Formula  Symmetry  Method  Lowest ω_opt(Γ) (< 0 if imaginary) [cm⁻¹]  ε∞ (isotropic average)  Directionally averaged long-wavelength refractive index  Δn (ne − no)  experimental value
SrTiO3  R-3  r²SCAN  135.0  4.293  2.072  -0.200  SrTiO3 (cubic, Pm-3m): refractive index 2.409 (at 589 nm, synthetic); SrTiO3 (perovskite, Pm-3m): electronic permittivity 5.2; SrTiO3 (phase not stated): size of the birefringence 0.001 (single crystal, 99% 18O-substituted, ferroelectric, approximate low-temperature maximum, zero field, rotating analyzer)